First-principles data

At the r2SCAN level, Ni15IrZn4 in P4/mmm shows a site-projected magnetic moment of Ir of 0.73 Bohr magnetons.

According to r2SCAN, CoFePd₂ in P4/mmm has a site-projected magnetic moment of Fe of 3.37 Bohr magnetons, a site-projected magnetic moment of Co of 2.12 Bohr magnetons and a site-projected magnetic moment of Pd of 0.38 Bohr magnetons.

At the r2SCAN level, Co₄CrMn in C2/m shows a site-projected magnetic moment of Cr of -2.98 Bohr magnetons and a site-projected magnetic moment of Mn of 3.22 Bohr magnetons.

According to r2SCAN+rVV10, CsSe₂U in R3̄m has a site-projected magnetic moment of U of 2.65 Bohr magnetons and a site-projected magnetic moment of Se of -0.04 Bohr magnetons.